First-principles data

| Formula | Symmetry | Theory | AFQMC atomic volume [Å³ per atom] |
|---|---|---|---|
| B2S2O9 | C2 | AFQMC on the volume (with the RPA's size correction and r2SCAN+rVV10's curve) | 10.66 |